DFT results

Task: estimate the r2SCAN result for orthorhombic Sc4O4S3 (space group Amm2).
Answer: Bader partial charge averaged over Sc sites 2.04 e, Bader partial charge averaged over O sites -1.35 e and Bader partial charge averaged over S sites -0.92 e

Task: estimate the HSE06 result for holes in Pr2Ti2O5S2 (space group I4/mmm).
Answer: thermoelectric power at 600 K and a carrier density of 1e+18 cm⁻³ 628 uV/K, thermoelectric power at 600 K and a carrier density of 1e+19 cm⁻³ 430 uV/K, thermoelectric power at 600 K and a carrier density of 1e+20 cm⁻³ 235 uV/K and thermoelectric power at 600 K and a carrier density of 1e+21 cm⁻³ 94 uV/K

Task: estimate the PET-OMAD-S (machine-learned potential) result for SrPt3C (space group P4mm).
Answer: V/N 16 Å³/atom

Q: What does r2SCAN+rVV10 give for Fm-3m SnTe (111) with a R-3 MnTiO3 (0001) overlayer?
A: The separation work is 0.57 J m-2, the minimum interfacial distance is 2.36 Å and the interface dipole Δ is -0.80 eV.

Task: estimate the r2SCAN result for LiCu3MnS4 (space group P-43m).
Answer: interband contribution to ε_2 at 0.5 eV 18, interband contribution to ε_2 at 0.75 eV 8.5, interband contribution to ε_2 at 1 eV 5.2, interband contribution to ε_2 at 1.25 eV 1.9, interband contribution to ε_2 at 1.5 eV 0.94 and interband contribution to ε_2 at 2 eV 1.8

Q: What does r2SCAN + spin-orbit coupling give for tetragonal Mn2WAl (space group P4/mmm)?
A: The MAE/V is 7.55 MJ/m³ and the MCA energy is 1.3 meV per magnetic atom.

Q: What does r2SCAN+rVV10 give for monoclinic Cs3KAg2Sb2 (space group Pm)?
A: The electron effective mass for density of states calculations is 0.71 m₀, the effective density of states in the conduction band at 300 K is 1.5e+19 cm^-3, the splitting between the lowest and second-lowest conduction bands is 0.38 eV, the m_h is 2.8 m₀, the hole density-of-states effective mass is 3.0 m₀ and the valence-band effective DOS at 300 K is 1.3e+20 cm^-3.

Task: estimate the r2SCAN result for rhombohedral V2AlC (space group R-3m).
Answer: η of the EFG at C 0.00

Q: What does r2SCAN+rVV10 give for P6_3/mmc InGaO3 (0001) with a P6_3/mmc AuSn (10-10) overlayer?
A: The minimum interfacial distance is 2.07 Å and the interface dipole Δ is -0.16 eV.

Task: estimate the r2SCAN result for tetragonal IrZnBi (space group I4/mmm).
Answer: Ir–Zn nearest-neighbor distance 2.55 Å and Ir–Bi nearest-neighbor distance 2.89 Å

Q: What does HSE06 give for the H–N complex (H_i–N_O) in C-type Sc2O3?
A: The pairing energy (E_F = E_v + E_g/2, isolated defects minus complex) is 1.56 eV, the pairing energy (n-type limit, E_F = E_c, isolated defects minus complex) is -0.19 eV and the pairing energy (neutral pair from neutral constituents, isolated defects minus complex) is 4.77 eV.

Task: estimate the r2SCAN result for cubic PdAuIn2 (space group Fm-3m).
Answer: mass per unit volume 11.86 g cm⁻³, mean nearest-neighbor separation 2.894 Å, unit-cell parameter a 6.683 Å and ⟨d_NN⟩ (Au site, 8-fold coordination) 2.894 Å

Q: What does r2SCAN give for orthorhombic Y8MgNi2Al (space group Imm2)?
A: The yttrium 4d density of states at the Fermi energy per eV per yttrium atom is 0.97, the nickel 3d density of states at the Fermi energy per eV per nickel atom is 0.32 and the aluminum 3p density of states at the Fermi energy per eV per aluminum atom is 0.44.

Q: What does r2SCAN shifted to the HSE06 gap give for tetragonal Rb3Ca2Cl2F5 (space group I4/mmm)?
A: The threshold energy for direct absorption of 1 per micrometer is 7.02 eV, the calculated absorption onset relative to the band gap is 0.08 eV, the threshold energy for direct absorption of 10 per micrometer is 8.38 eV, the α at 589 nm (direct transitions only) is 0.00 per μm and the photovoltaic efficiency limit of a 0.5 μm film from direct optical transitions is 0.0 %.

Q: What does r2SCAN+rVV10 give for C16H12CoN2O6 (space group P21/c)?
A: The magnetization is 0.097 T.

Task: estimate the PBE0 result for F substituting for O (FO) in zircon (ZrSiO4).
Answer: metastable transition level ε(+/0) measured from the VBM 6.17 eV

Q: What does r2SCAN give for HfTi3Ru4 (space group Pmmm)?
A: The ratio of absorption cross-section to particle volume for a small sphere suspended in water at wavelengths of 400 to 700 nm is 7.2 μm²/μm³ and the ratio of absorption cross-section to particle volume for a small sphere suspended in water at wavelengths of 700 to 1350 nm is 3.1 μm²/μm³.

Task: estimate the r2SCAN+U+rVV10 result for KPbFe2Cl8 (space group P1).
Answer: magnetic moment 0.0 μB per atom

Q: What does r2SCAN give for monoclinic ordered Hf0.5Zr2.5N2 (space group C2/m)?
A: The calculated band gap including spin-orbit coupling is 0.00 eV.

Task: estimate the PET-MAD-S 1.6 (machine-learned potential) result for Ag2InAsS4 (space group Aem2).
Answer: V/N 24 Å³/atom

Task: estimate the r2SCAN result for tetragonal CrAlP (space group I4mm).
Answer: electron effective mass for density of states calculations 1.5 m₀, effective density of states in the conduction band at 300 K 4.7e+19 cm^-3, splitting between the lowest and second-lowest conduction bands 1.09 eV, m_h 0.80 m₀, hole density-of-states effective mass 2.1 m₀ and valence-band effective DOS at 300 K 7.5e+19 cm^-3

Task: estimate the r2SCAN+rVV10 result for the Mössbauer hyperfine parameters of 119Sn in monoclinic AgSn2SbTe4 (space group P2/m).
Answer: average isomer shift relative to CaSnO3 or SnO2 3.29 mm/s

Q: What does SevenNet-l3i5 (machine-learned potential) give for rhombohedral K4AgCl5 (space group R-3m)?
A: The lowest zone-centre optic mode frequency (negative when imaginary) is 32.66 cm^-1.

Task: estimate the r2SCAN+rVV10 result for P6/mmm ZrB2 (10-11) with a P6/mmm HfB2 (10-11) overlayer.
Answer: separation work 6.57 J m-2, minimum interfacial distance 1.83 Å and V_CPD 0.214 eV